Calculated properties

HSE06+BSE predicts that Te2O2SeS (Pm) has a median photon energy of the optical transitions of 4.157 eV. PBEsol predicts that Li2CuSbS4 (Pc) (-2% biaxial strain in the (001) plane) has a median photon energy of the optical transitions of 4.169 eV, a strain energy of 3.446 meV atom⁻¹ and a half-trace of the in-plane stress tensor (compression negative) of -1.221 GPa. TASK predicts that tribarium silicate (Ba3SiO5) (P-43m) has a median photon energy of the optical transitions of 12.07 eV. PBEsol predicts that Tl2Ag2SeS (P4mm) (1 + 1 superlattice) has a median photon energy of the optical transitions of 2.330 eV and a frequency of the highest optical mode at Γ in the computed cell of 196.5 cm-1.